Crystal & Space group & Theory & Resistivity at 300 K with current parallel to a [μΩ-cm] & ρ (I ∥ c) at 300 K [μΩ-cm] \\
\hline
LuB$_{2}$C$_{2}$ & P4/mbm & r2SCAN & 19 & 20 \\
Y$_{3}$PdZn$_{3}$Si$_{2}$ & P$\bar{6}$2m & r2SCAN & 75 & 54 \\
SmPtAs & P63/mmc & r2SCAN & 52 & 55 \\